Compound, Symmetry, Case, Theory, Remark, Result, measured
NpInNaS4, "Imma, no. 74", -, r2SCAN+rVV10, -, electron effective mass for density of states calculations 8.9 m0; N_c at room temperature 6.6e+20 cm^-3; energy difference from the first conduction band to the next with the same spin 0.18 eV; hole effective mass 8.6 m0; effective hole mass for density of states calculations 11 m0; N_V (300 K) 9.3e+20 cm^-3, -
double perovskite WMnCa2O6, -, -, r2SCAN+U, -, 44 component of the elastic stiffness tensor in Voigt notation 88.1 GPa; 55 component of the elastic stiffness tensor in Voigt notation 71.5 GPa; 66 component of the elastic stiffness tensor in Voigt notation 59.3 GPa; 15 component of the elastic stiffness tensor in Voigt notation 2.5 GPa; 25 component of the elastic stiffness tensor in Voigt notation -4.9 GPa; 35 component of the elastic stiffness tensor in Voigt notation 10.2 GPa, -
Ni2B, "Fddd, no. 70", -, r2SCAN meta-GGA, "metallic, and in good metals electrons carry most of the heat", ratio of bulk modulus to shear modulus 2.60; longitudinal sound velocity 7.12 km s⁻¹; transverse elastic wave velocity v_t 3.59 km s⁻¹; v_m 4.02 km s⁻¹; Debye temperature T_D 586 K; minimum lattice thermal conductivity κ_min 1.9 W/m·K, -
Ir3Si7, "Im-3m, no. 229", "(1 1 1) surface plane, terminated by a half-occupied layer of Si, with Ir3Si3 beneath, from the bulk band edges", r2SCAN meta-GGA, -, CBM depth below vacuum 4.2 eV, -
MoCdTlF7, "Cmcm, no. 63", -, r2SCAN+U, -, V_zz at the Tl nucleus -5.57 ×10²¹ V/m²; asymmetry parameter η of the Tl EFG tensor 0.84; V_zz at the Cd nucleus -3.04 ×10²¹ V/m²; asymmetry parameter η of the Cd EFG tensor 0.30; V_zz at the Mo nucleus -15.0 ×10²¹ V/m²; asymmetry parameter η of the Mo EFG tensor 0.24, -
Cu15Mg8Ge8NbTe32, "I-4, no. 82", -, r2SCAN+rVV10, -, mean atomic volume 28 A^3/atom, -
Y2O2Te, "Fddd, no. 70", at 300 K, r2SCAN meta-GGA, -, lattice thermal conductivity along the a axis within a single 100 nm grain 4.0 W/m·K; κ_L ∥ b (within one 100 nm grain) 2.9 W/m·K; lattice thermal conductivity along the c axis within a single 100 nm grain 4.1 W/m·K, -
Yb2KCsP2, "P4mm, no. 99", at 300 K, r2SCAN+rVV10, -, median MFP of heat-carrying phonons 11 nm; median heat-carrier speed 1.5 km s⁻¹; median relaxation time τ of the heat carriers 7.2 ps, -
CuF2, Pbca, -, r2SCAN+U, -, E_form -1.9 eV/atom, "CuF2 (P21/c): formation enthalpy = -128.8 kcal/mol (single crystal, 298.15 K, fluorine combustion calorimetry)"
Zn4S2SeTe, "Pm, no. 6", -1.6% uniaxial strain along [100], r2SCAN meta-GGA, -, lowest ω_opt(Γ) (< 0 if imaginary) 48.35 cm-1; average high-frequency dielectric constant 6.255; direction-averaged n(0) 2.501, -
Bi2SnInAu4, "Imma, no. 74", -, r2SCAN meta-GGA, -, mean atomic volume 24 A^3/atom, -
In3IrLa4, "P4/mmm, no. 123", -, r2SCAN meta-GGA, -, reflectivity at 450 nm 53 %; reflectivity at 550 nm 57 %; reflectivity at 633 nm 57 %; reflectivity at 650 nm 57 %, -